According to DFT-r2SCAN, BaCu3Zn (P21/m) has a DOS(E_F) of 0.49 per eV per atom.

At the DFT-r2SCAN level, Ag2Au6Sn (C2/m, #12) shows a zz component of the Ag electric-field-gradient tensor in its principal axis system of -1.34 ×10²¹ V/m², an Ag quadrupolar asymmetry parameter η_Q of 0.25, a zz component of the Sn electric-field-gradient tensor in its principal axis system of 2.70 ×10²¹ V/m² and a Sn quadrupolar asymmetry parameter η_Q of 0.37.

At the r²SCAN+rVV10 level, Rb2NiVS4 (Fddd, #70) shows a zz component of the S electric-field-gradient tensor in its principal axis system of 4.12 ×10²¹ V/m², a S quadrupolar asymmetry parameter η_Q of 0.60, an absolute value of eQV_zz/h at the sulfur nucleus of 6.91 MHz and a max. NQR freq. (S) of 3.66 MHz.

According to HISS, Zr2B3 (Cmcm, #63) has a volume of 11.4 Å³/atom.

At the r²SCAN+rVV10 with HSE06 band edges level, P63/mmc Be(0001) on Cc Ga2Se3(010) (remark: this method failed a lab check: a barrier's change between two metals on one substrate) shows an electron barrier height of 0.65 eV and a hole barrier height of 1.40 eV.

According to DFT-r2SCAN, a dilute Al dopant in B2 HfRh (remark: it replaces Hf; with a chemical potential of -0.45 eV for the replaced atom) has an enthalpy of solution from the pure element of -0.84 eV.

According to DFT-r2SCAN, vanadium diarsenide (VAs2) (C2/m, #12) (remark: without LO-TO splitting) has a top zone-centre optical mode of 342 1/cm.

At the DFT-r2SCAN level, BaMnRuO6 (P312) shows a spin wave stiffness parameter D_sw of 147 meV Å² and a micromagnetic exchange constant of 0.46 pJ/m.